compound	space group	case	theory	remark	result
Si2N2O	Cmc2_1	C-for-N substitution neighboring a N monovacancy	hybrid DFT (HSE06)	C_N–v_N(+1) can rearrange into a lower defect; C_N–v_N can rearrange into a lower defect	net spin moment (charge +1) 1 μB
BaAl2Te4	I422	-	DFT-PBEsol	-	elastic constant C33 63.28 GPa; elastic constant C44 19.09 GPa; Poisson's ratio (Hill average) 0.244; longitudinal speed of sound in a polycrystal 3.101 km/s; transverse speed of sound in a polycrystal 1.805 km/s; elastic Debye temperature 184.1 K
BaSrPb2Se4	P2/m	-	optB88-vdW	-	hole mass (harmonic mean over directions) 0.335 m_e
CaLaPdZn	Amm2	-	DFT (r2SCAN)	-	absorption of a small sphere in water (400 to 700 nm) 29 μm²/μm³; absorption of a small sphere in water (700 to 1350 nm) 5.4 μm²/μm³
KPmIn2I6	R3	-	r2SCAN+rVV10	-	electron density of states mass 4.6 m_e; effective density of conduction states at 300 K 2.5e+20 per cm³; distance to the next conduction band 0.00 eV; hole mass 1.0 m_e; hole density of states mass 1.0 m_e; effective density of valence states at 300 K 2.5e+19 per cm³
BaPdF5	C2/c	-	DFT (r2SCAN)	-	energy of formation -2.69 eV per atom
chalcopyrite MgGeAs2	-	-	mBEEF	-	median energy of the optical transitions 4.210 eV
Bi2Se3(0001) (R-3m) covered by BaNb4O6(001) (P4/mmm)	-	-	r2SCAN+rVV10 with HSE06 band edges	this method failed a lab check: a barrier's change between two metals on one substrate	hole barrier 1.48 eV
Cs3La2US6	C2/m	-	hybrid DFT (HSE06)	-	calculated band gap 0.91 eV
HfTaNb2S8	C2/m	sheet, 1 layer	r2SCAN+D3(BJ)	-	cleavage energy 0.44 J/m²
CaLaAgSe3	P21/m	neutral Se vacancy (next to 1 Ag), 24-atom cell	optB88-vdW	-	calculated widest gap near the Fermi level 0.768 eV; calculated gap between filled and empty levels 0.768 eV
ordered In0.4Ga0.6As0.6Sb0.4	Cm	(0 1 0) surface, 8.5 Å slab	DFT (r2SCAN)	-	surface electron affinity 3.78 eV